DFT results

With r2SCAN+rVV10, we obtain for Y4AuTe3 (#65) a phonon mean free path at 50% cumulative lattice thermal conductivity at 300 K (BTE, r2SCAN) of 24.4 nm and a relative weight of four-phonon processes in the scattering of heat-conducting phonons at 300 K (r2SCAN Boltzmann transport) of 11.1 %.
With DFT-r2SCAN, we obtain for NaGd4S5 (#71) a phonon mean free path at 50% cumulative lattice thermal conductivity at 300 K (BTE, r2SCAN) of 170.5 nm and a relative weight of four-phonon processes in the scattering of heat-conducting phonons at 300 K (r2SCAN Boltzmann transport) of 14.3 %.
With DFT-r2SCAN, we obtain for Cu6MnTaSe8 (#216) a phonon mean free path at 50% cumulative lattice thermal conductivity at 300 K (BTE, r2SCAN) of 130.5 nm and a relative weight of four-phonon processes in the scattering of heat-conducting phonons at 300 K (r2SCAN Boltzmann transport) of 16.0 %.